First-principles data

## hexagonal AgRhO<sub>2</sub> (space group P6<sub>3</sub>/mmc, No. 194)
r²SCAN results
calculated least direct gap slope with log volume: -0.77 eV
hydrostatic bulk modulus: 160 GPa

## tetragonal BaLa<sub>2</sub>Fe<sub>2</sub>O<sub>7</sub> (space group I4/mmm, No. 139)
r²SCAN+U results
calculated least direct gap slope with log volume: -0.13 eV
log moment slope with log volume: 0.12
hydrostatic bulk modulus: 159 GPa

## gratonite (Pb<sub>9</sub>As<sub>4</sub>S<sub>15</sub>)
r²SCAN+rVV10 results
calculated least direct gap slope with log volume: 2.88 eV
hydrostatic bulk modulus: 34.9 GPa

## monoclinic CuNi<sub>2</sub>F<sub>6</sub> (space group C2/m, No. 12)
r²SCAN+U results
calculated least direct gap slope with log volume: -0.86 eV
log moment slope with log volume: 0.02
hydrostatic bulk modulus: 70.0 GPa